[r²SCAN+rVV10] PoSbBr in P3m1, #156: volume of the conventional unit cell = 101.4 Å³, number of formula units Z = 1
[MACE-MPA-0 (machine-learned potential)] Sc in Fm3̄m, #225: unit cell volume = 98.87 Å³, number of atoms in the cell = 4, volume per atom = 24.72 Å³
[DFT (r2SCAN)] Th₂Fe₁₇ in R3̄m, #166: unit cell volume (hexagonal axes, 57 atoms) = 804.8 Å³, volume per atom = 14.12 Å³
[DFT (r2SCAN)] Nb3Te in Pm-3n: cell volume V (Z = 2) = 146.3 Å³, volume per atom = 18.29 Å³
[r²SCAN-L] WGe in P4/nmm: conventional cell volume = 61.76 Å³, number of formula units Z = 2
[DFT (r2SCAN)] TiTa₂AlB₄ in P6₃/mmc, #194: unit cell volume (16 atoms) = 176.5 Å³
[DFT (r2SCAN)] Cr₅In₃Si₂ in P1̄, #2: volume of the unit cell (40 atoms) = 675.6 Å³
[DFT (r2SCAN)] Pd4BiSe in Imma: unit-cell volume (24 atoms) = 428.6 Å³, volume per atom = 17.86 Å³